Computed values

When TiMoSi [P-62m, hexagonal] is calculated with r2SCAN meta-GGA, the unit cell volume is 135.0 Å³ and the number of atoms in the cell is 9.
We ran r2SCAN meta-GGA on Tl2CaO2 [R-3m, rhombohedral] and found that its unit-cell volume (hexagonal axes, Z = 3) is 294.1 Å³.
We ran r2SCAN meta-GGA on NbV4Rh5 [P4/mmm] and found that its cell volume V (10 atoms) is 138.8 Å³.
When Ba2TiNbS6 [P-3m1, trigonal] is calculated with MACE-MPA-0 (machine-learned potential), the cell volume V is 237.3 Å³, the number of atoms in the cell is 10 and the volume per atom is 23.73 Å³.
We ran DFT (PBEsol) on Cu2ZnGeSe3Te [Cm, monoclinic] and found that its unit cell volume is 362.0 Å³, its number of formula units Z is 2 and its volume per atom is 22.63 Å³.
When InAl5N5Sb [P3m1] is calculated with r2SCAN meta-GGA, the unit cell volume is 167.6 Å³, the number of formula units Z is 1 and the volume per atom is 13.97 Å³.
We ran PBEsol+U on TiO2-II and found that its unit cell volume is 125.5 Å³, its number of formula units Z is 4 and its volume per atom is 10.45 Å³.
When ScMoFe [Imma, orthorhombic] is calculated with SevenNet-0 (machine-learned potential), the unit cell volume is 198.8 Å³ and the number of formula units Z is 4.
When Ag4V2O7 [Pbca, orthorhombic] is calculated with r2SCAN0, the unit cell volume (208 atoms) is 2854 Å³.
When phenacite-type Li2MoO4 is calculated with rev-vdW-DF2, the conventional cell volume (hexagonal axes) is 1719 Å³ and the number of formula units Z is 18.
When B2 TiCo [Pm-3m, cubic] is calculated with DFT (PBEsol), the unit cell volume (2 atoms) is 25.33 Å³.
We ran PET-OMATPES (a learned potential that was trained on r2SCAN), at its own relaxed structure and not DFT's on rock salt ScN [Fm-3m, cubic] and found that its unit cell volume (Z = 4) is 91.76 Å³.
We ran DFT (PBEsol) on BaMgS2 [Pmmn, orthorhombic] and found that its unit cell volume (8 atoms) is 197.6 Å³ and its volume per atom is 24.70 Å³.
We ran PET-OMat-S (machine-learned potential) on rock salt AlSb [Fm-3m, cubic] and found that its cell volume V is 190.0 Å³ and its number of formula units Z is 4.
When MgCdSeTe [Pmm2, orthorhombic] is calculated with DFT-LDA, the volume of the unit cell is 119.7 Å³ and the number of formula units Z is 1.
We ran r2SCAN meta-GGA on Ti3Ru [Immm, orthorhombic] and found that its unit cell volume (Z = 2) is 125.4 Å³.